We ran r2SCAN+D3(BJ) on RbNa2P (rubidium sodium phosphide) (Pmmn, #59) (remark: doubtful: it includes the strain energy of another functional's geometry) and found that its heat of formation is -0.42 eV atom⁻¹.

We ran MS-PBEl on KPbP (potassium lead phosphide) (P63mc, #186) (remark: doubtful: it includes the strain energy of another functional's geometry) and found that its heat of formation is -0.26 eV atom⁻¹.

When MnW3O12 (P-1) is calculated with r2SCAN+U, the heat of formation is -1.83 eV atom⁻¹.

We ran r2SCAN on intermetallic MnCu4Au (F-43m, #216) and found that its heat of formation is -0.06 eV atom⁻¹.